At the r2SCAN+rVV10 level, C₈H₄F₆N₄Zn [#172] shows a bulk-to-shear modulus ratio of 4.26, a longitudinal wave velocity of 3.46 km s⁻¹, a transverse sound velocity of 1.46 km s⁻¹, a mean sound speed of 1.66 km s⁻¹, a Debye characteristic temperature of 218 K and a minimum phonon thermal conductivity of 0.70 W/m-K. According to DFT-r2SCAN, the (107) surface of Ta2VRe2 [I4/mmm] has a vacuum work function of 4.53 eV. According to r2SCAN+rVV10, C₁₇H₁₆INO₂ [#4] has an energy above the hull (EAH) of 209 meV atom⁻¹, an atomization energy per atom of 4.99 eV atom⁻¹, a mass per unit volume of 1.71 g/cm3 and a formation enthalpy with spin-orbit coupling of -0.114 eV atom⁻¹. At the r2SCAN+rVV10 level, Bi₂SnSe₄ [#166] shows a root mean square atomic displacement (Bi, ∥ c, 298 K) of 0.149 Å, a u_rms,⊥c(Bi, 298 K) of 0.108 Å, a root mean square atomic displacement (Sn, ∥ c, 298 K) of 0.153 Å, a u_rms,⊥c(Sn, 298 K) of 0.112 Å, a root mean square atomic displacement (Se, ∥ c, 298 K) of 0.137 Å and a u_rms,⊥c(Se, 298 K) of 0.100 Å. According to DFT-r2SCAN, Rb3SiF7 [P4/mbm] has a modulus of rigidity of 15.1 GPa, a Young's modulus (Y) of 39.2 GPa, a ν of 0.30, a mass per unit volume of 3.84 g/cm3, a hydrostatic bulk modulus of 31.5 GPa and a universal elastic anisotropy index of 1.6. At the PET-MAD-S 1.6 (machine-learned potential) level, Hf₂Zr₂CN₂ [#3] (superlattice with a 2 + 2 repeat) shows a formation energy from the elements of -1.51 eV atom⁻¹. At the r2SCAN with HSE06 band edges level, Sr vacancy in SrCaNF [R3m] (in the growth that favours it most) shows a defect formation energy E^f for a mid-gap Fermi level of 2.63 eV. According to RPBE, YNi₅B₂ [#71] has an Ead of H using RPBE of -0.61 eV.